First-principles data

ordered Ga0.875Al0.125N [P3m1, #156], carbon replacing nitrogen (site 6 of 8), 12.5% C doping by DFT (PBEsol) (remark: doubtful: the k-mesh, or the interpolation on it, may be too coarse) -> computed width of the largest electronic gap close to EF 0.609 eV
K3P6N11 [P4132], N vacancy, site 12d at 0.12 0.2 0.45 by r2SCAN with HSE06 band edges (remark: further charges may be stable) -> 0–0 transition energy for hole capture starting from charge state 0 3.03 eV, Franck–Condon relaxation energy on hole trapping by the 0 charge state 1.19 eV, mean phonon energy ħω for hole capture at q = 0 77 meV, classical energy barrier for hole capture by multiphonon emission at charge 0 0.71 eV, peak emission energy Eem for hole capture at charge 0 (if radiative) 1.84 eV, FWHM at room temperature of the luminescence from hole capture by a centre of charge 0 0.75 eV
Ba3F10Hf [Cmcm, #63], tantalum replacing hafnium by r2SCAN with HSE06 band edges -> number of unpaired spins in charge state +1 0.00, number of unpaired spins in charge state 0 1
Cu3AsS2Se2 [C2] by MS1 -> DOS within ~0.2 eV of EF 0.161 states/eV per atom
Ba2GaIr2 [C2/c, #15] by r2SCAN meta-GGA -> EFG tensor eigenvalue Vzz for Ba -17.7 ×10²¹ V/m², quadrupole asymmetry parameter for barium 0.98, unsigned quadrupole coupling constant (QCC) of Ba 101 MHz, highest zero-field quadrupole resonance frequency of the Ba nuclei 58.0 MHz, EFG tensor eigenvalue Vzz for Ga -8.37 ×10²¹ V/m², quadrupole asymmetry parameter for gallium 0.71
CCr2Rh2 [R-3m, #166] by DFT (PBEsol) -> cell volume per atom 11.0 A^3/atom
Cu2NiZn [Pmm2, #25] by r2SCAN meta-GGA -> C44 99.4 GPa, C55 36.9 GPa, C66 103 GPa
Bi2In2Si [C2/m, #12] by mBEEF (remark: doubtful) -> DOS within ~0.2 eV of EF 0.478 states/eV per atom
Ba3O9PdSn2 [P-3m1, #164] by r2SCAN meta-GGA -> electron density-of-states effective mass 1.1 m_e, effective density of states at the conduction band edge at room temperature 2.8e+19 cm^-3, energy distance from the lowest conduction band to the next 1.35 eV, valence-band hole effective mass 5.4 m_e, m*_DOS,h 13 m_e, effective density of states for holes at room temperature 1.1e+21 cm^-3
Ag (111)/ML ZrNCl junction by r2SCAN+rVV10 -> rigid work of separation 0.385 J/m^2, vertical distance between the monolayer and the surface 3.04 Å, WF of the contact 4.56 eV, VL shift on addition of the two-dimensional layer 0.161 eV
Heusler MnCo2Si [Fm-3m], +4.5% biaxial strain in the (110) plane, other dimensions held by DFT (PBEsol) (remark: without LO-TO splitting) -> maximum zone-center phonon frequency (no LO-TO splitting) 302 1/cm
ClEuO3Ti [C2/m, #12] by r2SCAN meta-GGA (remark: without LO-TO splitting) -> maximum zone-center phonon frequency (no LO-TO splitting) 732 1/cm
largely disordered Ca/amorphous HfSiO4, with 2 interfacial O atoms per nm² by r2SCAN meta-GGA (remark: a learned potential made the glass; this method failed its lab check) -> effective gate work function φm,eff 3.830 eV
O6PbSrTi2 [P4/mmm, #123], cell parameters taken from BaSrTi2O6 by r2SCAN meta-GGA -> computed band gap 2.26 eV; vs observed: Pb0.5Sr0.5TiO3 (alloy): optical gap = 3.55 eV (film)
Ca5AuIn4 [P4/mmm] by r2SCAN meta-GGA -> interband part of Im ε(ω) at a photon energy of 0.5 eV 47, interband part of Im ε(ω) at a photon energy of 0.75 eV 23, interband part of Im ε(ω) at a photon energy of 1 eV 13, interband part of Im ε(ω) at a photon energy of 1.25 eV 14, interband part of Im ε(ω) at a photon energy of 1.5 eV 15, interband part of Im ε(ω) at a photon energy of 2 eV 8.8
ordered Ba0.5Sr1.5Ge [Pmc21, #26] by r2SCAN meta-GGA -> Fröhlich α (electrons) 0.510, electron polaron binding energy 8.2 meV, conduction-band polaron mass 0.21 m_e, Frohlich coupling strength for holes 0.684, hole-polaron binding energy Eb 11 meV, hole polaron effective mass 0.31 m_e
RuRh4Al5 [P4/mmm] by r2SCAN meta-GGA -> EFG tensor eigenvalue Vzz for Ru 5.18 ×10²¹ V/m², quadrupole asymmetry parameter for ruthenium 0.00, unsigned quadrupole coupling constant (QCC) of Ru 57.6 MHz, highest zero-field quadrupole resonance frequency of the Ru nuclei 17.3 MHz
CuLaMnSi2 [I-4m2, #119] by r2SCAN meta-GGA -> ε1 at 633 nm 5.8, dielectric loss factor ε″ at 633 nm wavelength 20
Cl4Cs2F2Mn [I4/mmm, #139] by WC -> net magnetic moment μ 0.33 μB per atom
As4Ni4Ti3 [Pm, #6] by r2SCAN meta-GGA (remark: metallic, and in good metals electrons carry most of the heat) -> bulk modulus divided by modulus of rigidity 2.03, longitudinal wave speed cL 5.97 km s⁻¹, speed of sound (transverse waves) 3.26 km s⁻¹, average acoustic velocity 3.63 km s⁻¹, Debye temperature θD 444 K, theoretical minimum κL 1.2 W/m-K
AgCuCl6 [P312] by DFT-LDA -> cell volume per atom 19.4 A^3/atom
B3P2Sb [Imm2, #44] by r2SCAN meta-GGA (remark: without LO-TO splitting) -> maximum zone-center phonon frequency (no LO-TO splitting) 790 1/cm
BaBi12Cs5Mg6Mn6 [Pmm2, #25] by r2SCAN meta-GGA -> largest atomic magnetic moment 4.32 μB, volume magnetization μ0M 0.00 T, unsigned degree of spin polarisation at EF 2 %, FM stabilisation energy against the most favourable competing order -52 meV per magnetic atom
Ta4Cr9 [R-3m], neutral Ta vacancy (16-fold site), 52-atom cell by r2SCAN+rVV10 -> DOS within ~0.4 eV of EF 0.822 states/eV per atom